{"formula": "Cd2MgS3", "sg": "P3m1", "xc": "CHGNet 0.3.0+D3(BJ) (machine-learned potential)", "unit-cell volume (6 atoms) [Å³]": 145.3, "volume per atom [Å³]": 24.22}
{"formula": "Ga2O3", "sg": "R-3", "xc": "PET-OMAD-S+D3(BJ) (machine-learned potential)", "unit cell volume (hexagonal axes) [Å³]": 301.1, "number of atoms in the cell": 30}
{"formula": "RhO(OH)", "sg": "Pmn2_1", "xc": "PBE+D3", "cell volume V (Z = 4) [Å³]": 132.2}
{"formula": "MgGaInSe2Te2", "sg": "C2", "xc": "DFT-r2SCAN", "cell volume (14 atoms) [Å³]": 429.0}
{"formula": "CuPt5S8", "sg": "F-43m", "xc": "DFT-PBEsol", "unit cell volume [Å³]": 977.2, "number of formula units Z": 4, "volume per atom [Å³]": 17.45}
{"formula": "Rh3IrAl4", "sg": "P4/mmm", "xc": "LAK", "unit-cell volume (Z = 1) [Å³]": 108.6}
{"formula": "Cs2MnI2Cl2", "sg": "C2/m", "xc": "r2SCAN+U+rVV10", "volume of the unit cell [Å³]": 530.2, "number of atoms in the cell": 14}
{"formula": "cubic CsPbF3", "sg": "Pm-3m", "xc": "SevenNet-l3i5 (machine-learned potential)", "volume of the conventional unit cell (Z = 1) [Å³]": 117.6, "volume per atom [Å³]": 23.53}
{"formula": "Ta2VBi", "sg": "P4_2/mmc", "xc": "r2SCAN+rVV10", "conventional cell volume [Å³]": 144.4, "number of formula units Z": 2}
{"formula": "ZrP2O6F2", "sg": "P-3m1", "xc": "rev-vdW-DF2", "volume of the unit cell (Z = 1) [Å³]": 151.7}
{"formula": "TlGaTe2", "sg": "I4/mcm", "xc": "PBE+D3", "unit cell volume (Z = 4) [Å³]": 479.4}
{"formula": "HgP", "sg": "C2/m", "xc": "r2SCAN+rVV10", "unit-cell volume [Å³]": 189.2, "number of atoms in the cell": 8}
{"formula": "RhPb2", "sg": "Cmce", "xc": "DFT-r2SCAN", "cell volume V (Z = 8) [Å³]": 556.1, "volume per atom [Å³]": 23.17}
{"formula": "HgInAsSe", "sg": "R3m", "xc": "DFT-PBEsol", "unit-cell volume (hexagonal axes) [Å³]": 343.3, "number of atoms in the cell": 12}
{"formula": "V6BC3", "sg": "P-3m1", "xc": "DFT-PBE", "cell volume (20 atoms) [Å³]": 207.2}
{"formula": "CsH3", "sg": "R3m", "xc": "r2SCAN+rVV10", "unit cell volume (hexagonal axes, Z = 3) [Å³]": 243.6, "volume per atom [Å³]": 20.30}
{"formula": "U6Co", "sg": "I4/mcm", "xc": "DFT-r2SCAN", "volume of the conventional unit cell (28 atoms) [Å³]": 539.0}
{"formula": "Au4In2Pd3Sb3", "sg": "P3m1", "xc": "DFT-PBE", "conventional cell volume (Z = 1) [Å³]": 284.5}
{"formula": "hcp Zn", "xc": "RPBE", "unit-cell volume (2 atoms) [Å³]": 31.53}
{"formula": "BaCaNb2O6", "sg": "Imm2", "xc": "MACE-MPA-0 (machine-learned potential)", "volume of the conventional unit cell [Å³]": 270.8, "number of formula units Z": 2}
{"formula": "NbW4", "sg": "I4/m", "xc": "MACE-MPA-0 (machine-learned potential)", "volume of the unit cell (10 atoms) [Å³]": 164.3}
{"formula": "Pr4FeHg", "sg": "F-43m", "xc": "DFT-PBE", "unit cell volume [Å³]": 2707, "number of formula units Z": 16}
{"formula": "CuPt-ordered In2AsSb", "xc": "DFT-PBEsol", "volume of the conventional unit cell (hexagonal axes) [Å³]": 376.8, "number of formula units Z": 3, "volume per atom [Å³]": 31.40}
{"formula": "4H hexagonal perovskite BaCrO3", "xc": "r2SCAN+U", "volume of the unit cell (20 atoms) [Å³]": 257.0, "volume per atom [Å³]": 12.85}
{"formula": "delafossite CuTaN2", "sg": "R-3m", "xc": "r2SCAN+rVV10", "unit cell volume (hexagonal axes, 12 atoms) [Å³]": 147.4}
{"formula": "Li4CuNBr2", "sg": "Immm", "xc": "DFT-r2SCAN", "conventional cell volume (16 atoms) [Å³]": 275.2}
{"formula": "L12 TaRh3", "xc": "optB88-vdW", "cell volume V (4 atoms) [Å³]": 58.91}
{"formula": "Mg3SiGe2N6", "sg": "C2/m", "xc": "DFT-r2SCAN", "unit cell volume [Å³]": 217.5, "number of formula units Z": 2, "volume per atom [Å³]": 9.063}
{"formula": "SbO(AsO4)", "sg": "C2/c", "xc": "r2SCAN+rVV10", "unit cell volume (Z = 4) [Å³]": 369.9, "volume per atom [Å³]": 13.21}
{"formula": "dhcp Pd", "sg": "P63/mmc", "xc": "DFT-PBE", "cell volume V [Å³]": 61.32, "number of atoms in the cell": 4}
{"formula": "CsLiTe", "sg": "P4/nmm", "xc": "r2SCAN+rVV10", "conventional cell volume (Z = 2) [Å³]": 207.0}
{"formula": "CuAu2Zn3", "sg": "P4/mmm", "xc": "DFT-r2SCAN", "cell volume (Z = 1) [Å³]": 87.54}